Simulation summary

1. tetragonal PbTiO$_{3}$(100) covered by cubic RbF(100): r2SCAN+rVV10 work of separation 1.69 J/m2, closest atomic contact across the interface 2.07 angstrom, potential step due to the interface dipole -2.40 eV